{"formula": "Sc4SiN3", "sg": "P63/mmc", "xc": "DFT-r2SCAN", "unit cell volume [Å³]": 211.0, "number of formula units Z": 2}
{"formula": "Sn7Ge7Si2", "sg": "P3m1", "xc": "DFT-r2SCAN", "unit cell volume [Å³]": 441.5, "number of formula units Z": 1}